Q: What does r2SCAN+U give for AuNiAgF6 (space group P-31c, trigonal)?
A: The energy above hull is 162 meV/atom, the density is 6.19 g/cm³ and the formation energy with spin-orbit coupling is -1.485 eV/atom.

Task: estimate the r²SCAN result for AgAu(CN)4 (space group P2/c).
Answer: energy above hull 586 meV/atom, cohesive energy 5.03 eV/atom, density 3.46 g/cm³ and formation energy with spin-orbit coupling 0.554 eV/atom

Task: estimate the r2SCAN+U result for Fe2CrO4 (chromium ferrite) (space group P41, tetragonal).
Answer: energy above hull 4 meV/atom and density 5.11 g/cm³

Q: What does r2SCAN+U give for InCu2KF8 (space group I422, tetragonal)?
A: The energy above hull is 32 meV/atom and the density is 4.63 g/cm³.